F3ORu (P42/mnm) / r2SCAN+rVV10 / conventional cell volume: 245.6 Å³ / number of formula units Z: 4
α-Ti (P63/mmc) / DFT-r2SCAN / conventional cell volume (2 atoms): 34.60 Å³
BBi4FGe5O17 (Pm) / r2SCANh / conventional cell volume (Z = 1): 408.8 Å³
Ni8RhY3 (R-3m) / DFT-r2SCAN / conventional cell volume (hexagonal axes, 36 atoms): 520.9 Å³
Ge2PSbTe6 (Pm) / rev-vdW-DF2 / conventional cell volume (10 atoms): 285.9 Å³
Ir2YZr3 (Fd-3m) / DFT-r2SCAN / conventional cell volume: 2070 Å³ / number of formula units Z: 16
Dy2O2Sb (I4/mmm) / DFT-PBEsol / conventional cell volume: 189.8 Å³ / number of atoms in the cell: 10
AgHfTa (P4/nmm) / r2SCAN+D3(BJ) / conventional cell volume: 111.1 Å³ / number of atoms in the cell: 6 / volume per atom: 18.51 Å³